DFT results

| Compound | Symmetry | Functional | Result |
|---|---|---|---|
| WMoSe3S | P-6m2 | HSE06+SOC | Seebeck coefficient S (undoped, DOS scattering, 600 K) -171 μV K⁻¹; Seebeck coefficient S (undoped, DOS scattering, 900 K) -208 μV K⁻¹ |
| Cu(O2)F | C2221 | HSE06 | calculated E_g^dir 1.01 eV; calculated energy gap including spin-orbit interaction 0.48 eV; calculated direct band gap with SOC 0.98 eV |